Simulation summary

Within r2SCAN, Pd5Cu2Ag (I4/mmm, #139) is found to have an elastic shear modulus of 53.5 GPa, an E-modulus of 145 GPa, a transverse contraction ratio of 0.36, a mass density of 11.1 g/cc, an incompressibility K of 168 GPa and an A^U of 1.2.
La3Ag2Si4 (C2/m, #12) was studied in r2SCAN, where its elastic shear modulus equals 50.8 GPa, its E-modulus equals 127 GPa, its transverse contraction ratio equals 0.25, its mass density equals 5.97 g/cc, its incompressibility K equals 83.3 GPa and its A^U equals 0.20.
Within r2SCAN, Sc3Rh2In3 (P-62m) is found to have an elastic shear modulus of 40 GPa and an E-modulus of 107 GPa.
Cu3AsSe4 (Pmn21, #31) was studied in r2SCAN, where its elastic shear modulus equals 28.0 GPa, its E-modulus equals 73.8 GPa, its transverse contraction ratio equals 0.32, its mass density equals 5.66 g/cc, its incompressibility K equals 67.9 GPa and its A^U equals 0.30. Measurements on Cu3AsSe4 (I-42m) find a shear modulus of 25.2 GPa (298 K, ultrasound), a Young's modulus of 70 GPa (298 K) and a density of 5.61 g/cm³.
Ti3Re (Fm-3m, #225) was studied in r2SCAN, where its elastic shear modulus equals 31 GPa and its E-modulus equals 88 GPa.
Sr4ZnGa2 (I4/mmm, #139) was studied in r2SCAN, where its elastic shear modulus equals 18.2 GPa, its E-modulus equals 44.4 GPa, its transverse contraction ratio equals 0.22, its mass density equals 3.94 g/cc, its incompressibility K equals 26.2 GPa and its A^U equals 0.04.
Within r2SCAN, TaPd6Cu (P4/mmm, #123) is found to have an elastic shear modulus of 69.3 GPa, an E-modulus of 186 GPa, a transverse contraction ratio of 0.34, a mass density of 12.4 g/cc, an incompressibility K of 193 GPa and an A^U of 1.3.
SrAg6Sb2 (P4/mmm, #123) was studied in r2SCAN, where its elastic shear modulus equals 12.9 GPa, its E-modulus equals 36.1 GPa, its transverse contraction ratio equals 0.40, its mass density equals 7.99 g/cc, its incompressibility K equals 56.3 GPa and its A^U equals 2.5.